Computed values

| Crystal | Space group | System | experiment | Functional | Remark | Result |
|---|---|---|---|---|---|---|
| Rb$_2$LiTlF$_6$ | Fm$\bar{3}$m | - | - | hybrid DFT (HSE06) | - | calculated least direct gap 5.55 eV; density 5.23 g/cm³; energy above competing phases 8 meV/atom |
| In2GaSe3 | Cm | sheet, 2 layers | - | PBE+D3(BJ) | - | cleavage energy 0.31 J/m² |
| beta-Li$_3$N | - | - | - | DFT (PBE) | - | mean electron mass 0.34 electron masses |
| Li2MnO2 | Immm | - | - | hybrid DFT (HSE06) | - | calculated least direct gap 2.43 eV |
| YCo$_3$B$_2$ (11$\bar{2}$0) surface | P6/mmm | - | - | DFT (r2SCAN) | - | surface energy 2.83 J/m² |
| fcc Au | - | - | bulk modulus = 167 GPa (fcc, 298 K) | DFT (LDA) | - | bulk modulus 193 GPa |
| BaCuB$_2$O$_5$ | C2 | - | - | hybrid DFT (HSE06) | - | calculated least direct gap 4.27 eV |
| KFeMo2O8 | P-3m1 | - | - | DFT (r2SCAN) | - | bulk modulus 40 GPa |
| Ba3AsBr3 | P2/m | - | - | r2SCAN+rVV10 | - | calculated band gap 1.41 eV |
| α-Al2O3 | R-3c | - | - | r2SCAN+rVV10 | - | hole self-trapping energy 0.78 eV; depth of the self-trapped hole's level 2.36 eV |
| Mo$_3$ZrN$_4$ | P$\bar{6}$m2 | - | - | SevenNet-0 (machine-learned potential) | - | lowest optical phonon at the zone centre (negative if imaginary) 45.52 cm⁻¹ |
| HfPdSi | F$\bar{4}$3m | - | - | DFT (LDA) | - | hole mass (harmonic mean over directions) 0.548 m_e; shear modulus (Hill average) 67.30 GPa; Young's modulus (Hill average) 178.2 GPa; elastic constant C11 230.7 GPa; elastic constant C12 137.9 GPa |
| KGeON | Pca2$_1$ | - | - | HSEsol | - | calculated least direct gap 4.59 eV; density 3.97 g/cm³; energy above competing phases -65 meV/atom |
| AgI2 | R-3m | - | - | DFT (PBE) | - | net moment 0.00 μB per atom |
| Sr$_3$Ca$_3$P$_4$ | R32 | - | - | LAK | - | density 2.62 g/cm³ |
| PbCl2-type ThO$_2$ | - | - | ThO2 (cubic, Fm-3m): cohesive energy = 7.95 eV per atom (atomization enthalpy at 298 K, thermochemical cycle); ThO2 (face-centred cubic, Fm-3m): density = 10 g/cm³ | DFT (r2SCAN) | - | density 10.64 g/cm³; energy above competing phases 134 meV/atom; cohesive energy 7.93 eV/atom |
| YScInN$_3$ | I4mm | - | - | optB88-vdW | doubtful: it includes the strain energy of another functional's geometry | energy of formation -1.33 eV per atom |
| CaMnO$_3$ | Pm$\bar{3}$m | - | - | r2SCAN+U | - | net moment 0.00 μB per atom |
| Th2C | Fd-3m | - | - | DFT (r2SCAN) | - | volume 25.0 Å³ per atom |
| AlBNP | P3m1 | -1.5% [1$\bar{1}$00] uniaxial strain, lateral dimensions fixed | - | PET-MAD-S 1.6+D3(BJ) (machine-learned potential) | without LO-TO splitting | top optical phonon 819 cm⁻¹ |
| SbOF | P21/m | - | - | r2SCAN+D4 | - | density 5.03 g/cm³; energy above competing phases 19 meV/atom |
| BaLa2Cr2TiO9 | Cmmm | - | - | r2SCAN+U | - | energy of formation -3.25 eV per atom |
| KMnO₂ | Pmmn, no. 59 | double counting: following, kelvin: 600 | - | PBEsol+DMFT at 600 K, paramagnetic | - | paramagnet's gap by DMFT 2.4 eV; paramagnet's largest lasting local moment along one axis by DMFT 3.9 μB; largest instantaneous local moment along one axis by DMFT 4.00 μB |
| Ruddlesden–Popper Nd$_2$Ti$_2$O$_5$S$_2$ | - | - | - | DFT (r2SCAN) | - | density 5.09 g/cm³; energy above competing phases -27 meV/atom |
| LaBiOSe$_2$ | P4/nmm | - | - | DFT (r2SCAN) | - | energy of formation -1.92 eV per atom |
| CuPt-type InAlP$_2$ (11$\bar{2}$0) surface | - | 6.0 Å slab | - | CHGNet 0.3.0 (machine-learned potential) | - | surface energy 0.40 J/m² |
| LiSnO$_3$ | P4mm | - | - | DFT (PBE) | - | volume 14.0 Å³ per atom |
| HfTiO$_4$ | Pca2$_1$ | temperature: 300, mass of: Ti, mass: 207.0 | - | Boltzmann equation in r2SCAN, with Ti's mass set to 207 | - | mean lattice thermal conductivity at 300 K by the Boltzmann equation in r2SCAN, with one element's mass changed 2.98 W/(m K); lattice thermal conductivity in its best direction at 300 K by the Boltzmann equation in r2SCAN, with one element's mass changed 3.45 W/(m K); lattice thermal conductivity in its worst direction at 300 K by the Boltzmann equation in r2SCAN, with one element's mass changed 2.14 W/(m K); ratio of the best direction's lattice thermal conductivity to the worst's at 300 K by the Boltzmann equation in r2SCAN, with one element's mass changed 1.61; mean lattice thermal conductivity with one isotope of each element at 300 K by the Boltzmann equation in r2SCAN, with one element's mass changed 3.02 W/(m K); mean width of the phonons, as a share of their frequency, at 300 K by the Boltzmann equation in r2SCAN, with one element's mass changed 2.6 % |
| CaCP$_2$ | R$\bar{3}$m | - | - | SevenNet-l3i5 (machine-learned potential) | doubtful: it relaxed to a cell whose proportions differ from the given one's by over 8% | volume 26.9 Å³ per atom |
| Ba2WMo3P4 | P42/mcm | - | - | DFT (PBE) | - | volume 21.0 Å³ per atom |
| SrCaHgIn7 | P4mm | - | - | DFT (r2SCAN) | - | density 6.68 g/cm³; cohesive energy 2.48 eV/atom; states at Fermi level 0.28 per eV per atom |
| WHf3Se2Te6 | P3m1 | - | - | rev-vdW-DF2 | - | density of states within about 0.4 eV of the Fermi level 0.408 states/eV per atom |